Simulation summary

Y4P2Se [R-3m]
functional: r2SCAN+rVV10
shear modulus μ: 41.7 GPa
E: 105 GPa
Poisson ratio (ν): 0.26
theoretical density: 4.68 g/cm3
bulk modulus under hydrostatic loading: 71.9 GPa
universal elastic anisotropy (AU): 0.67

Sc2FeIr5B2 [P4/mbm]
functional: r2SCAN
shear modulus μ: 117 GPa
E: 304 GPa

ScPSe2S2 [P-1]
functional: r2SCAN+rVV10
shear modulus μ: 13.7 GPa
E: 33.8 GPa
Poisson ratio (ν): 0.23
theoretical density: 3.44 g/cm3
bulk modulus under hydrostatic loading: 18.1 GPa
universal elastic anisotropy (AU): 3.5

Cr6GaSi [Pm-3]
functional: r2SCAN
shear modulus μ: 119 GPa
E: 251 GPa
Poisson ratio (ν): 0.05
theoretical density: 6.85 g/cm3
bulk modulus under hydrostatic loading: 93.7 GPa
universal elastic anisotropy (AU): 0.01